MgHg₃Se₄ (Pc, #7) (uniaxial ε_[001] = +2%, ε⊥ = 0) was studied in PET-OMAD-S (machine-learned potential), where its energy relative to the unstrained cell equals 2.509 meV/atom and its uniaxial stress, positive in tension equals 1.416 GPa. Within r2SCAN+rVV10, α-PbO(001) (P4/nmm, #129) (top layer Pb, then 2 O, from the bulk band edges) is found to have a surface electron affinity of 2.80 eV. The (110) surface of Cd3ZnO4 (Pmn21) (ending in ZnO over CdO, from the bulk band edges) was studied in HSE06, where its surface ionization energy equals 6.76 eV. Cu₃NbSe₂S₂ (Cmm2, #35) was studied in r2SCAN, where its band gap's slope at 300 K (by thermal expansion) equals 0.03 meV/K, its band gap's zero point shift (by thermal expansion) equals 4 meV and its band gap's shift at 300 K (by thermal expansion) equals 10 meV. Within r2SCAN+U, MnInF5 (Immm) is found to have a mean field temperature of 16 K and a Curie Weiss temperature of -20 K. Within r2SCAN+rVV10, AlSe (C2/m, #12) (calculated at 600 K) is found to have a median speed (heat carriers along the worst direction) of 0.96 km/s and a median lifetime (heat carriers along the worst direction) of 17 ps. Within r2SCAN, La₂MgPtO₆ (P2₁/c, #14) is found to have an energy of formation of -2.75 eV/atom. Sr₂LaZn₂ (P4/mbm, #127) was studied in r2SCAN, where its resistivity times mean free path along worst axis equals 25.7 ×10⁻¹⁶ Ω m². Within r2SCAN+rVV10 with HSE06 band edges, P-1 In4Sn3O12(001) on R-3 MgPdF6(0001) is found to have a valence offset (film less substrate) of 0.902 eV and a conduction offset (film less substrate) of -0.555 eV. Within r2SCAN+rVV10, C₅H₅CuN₃O₅ (Pnma, #62) is found to have an elastic constant (C44) of 4.5 GPa, an elastic constant (C55) of 10.7 GPa and an elastic constant (C66) of 2.0 GPa. Interstitial H in Ca2TiSnSi2O10 (P-1) was studied in r2SCAN with HSE06 band edges (remark: further charges may be stable), where its unpaired electrons (charge +1) equals 0.00 and its unpaired electrons (charge 0) equals 1. Within r2SCAN, Pd8Sn2Te (I4/mmm) is found to have a states at the Fermi level per eV per atom of its element (Pd 4d) of 0.30, a states at the Fermi level per eV per atom of its element (Sn 5s) of 0.067, a states at the Fermi level per eV per atom of its element (Sn 5p) of 0.35, a states at the Fermi level per eV per atom of its element (Te 5s) of 0.034 and a states at the Fermi level per eV per atom of its element (Te 5p) of 0.67. TaNbSi (Fmmm, #69) was studied in r2SCAN, where its energy of formation equals -0.62 eV/atom. Within r2SCAN+rVV10, Sc₄AsTe₃ (Cmmm, #65) is found to have a density of 5.51 g/cm³, an energy above competing phases of 49 meV/atom, a cohesive energy of 4.85 eV/atom and a states at Fermi level of 0.53 per eV per atom. GePS (Pnna, #52) was studied in r2SCAN+rVV10, where its electrons per atom (filled shells, Ge 4s) equals 1.3, its band centre from the valence band top (filled shells, Ge 4s) equals -9.46 eV, its electrons per atom (filled shells, Ge 4p) equals 2.3, its electrons per atom (filled shells, P 3p) equals 3.4, its band centre from the valence band top (filled shells, P 3p) equals -2.97 eV and its electrons per atom (filled shells, S 3p) equals 4.5. YNiP (P6̄m2, #187) was studied in r2SCAN, where its volume equals 16.9 Å³/atom. Ba₃Pd₄Sn₄ (Immm, #71) was studied in r2SCAN, where its elastic constant (C44) equals 26.5 GPa, its elastic constant (C55) equals 9.0 GPa and its elastic constant (C66) equals 18.7 GPa. Within r2SCAN, CsCl-type ScAu(100) (top layer half a plane of Au, then Sc) is found to have a work function of 4.24 eV. Within HSE06, the H interstitial in pseudowollastonite (CaSiO₃) (C2/c, #15) is found to have a transition level above valence band (+1/-1) of 4.35 eV and a transition level below conduction band (+1/-1) of 2.19 eV. Within Meep, on r2SCAN+U with the gap of HSE06, Ni₅(SeO₃)₄Br₂ (P1̄, #2) is found to have a wire-grid extinction ratio at 193 nm of 21.7 dB and a wire-grid transmittance at 193 nm of 33 %. Within HSE06, IrPt (P4/nmm) (on the lattice of FePt) (remark: doubtful: it relaxed to a cell whose proportions differ from the given one's by over 8%) is found to have a density of states within about 0.2 eV of the Fermi level of 0.930 states/eV per atom and a mean Fermi velocity of 4.378 10⁵ m/s. Within r2SCAN, Ti₃NbN₄ (Pm3̄m, #221) is found to have a highest phonon energy of 80 meV. the tetragonal CuGaTe₂(110)/cubic InP(110) heterojunction was studied in r2SCAN+rVV10 with HSE06 band edges, where its valence offset (film less substrate) equals 0.665 eV and its conduction offset (film less substrate) equals 0.482 eV. AgAl5 (P-1) was studied in r2SCAN, where its bulk modulus equals 95 GPa.